Ca3GeSe4 (Pmm2) by r²SCAN+rVV10 -> energy above hull 36 meV/atom, cohesive energy 4.47 eV/atom, density 4.19 g/cm³
Rb₃TaPo₂S₂ (Fmm2) by r²SCAN+rVV10 -> energy above hull 80 meV/atom, cohesive energy 3.82 eV/atom, density 4.89 g/cm³, formation energy with spin-orbit coupling -1.041 eV/atom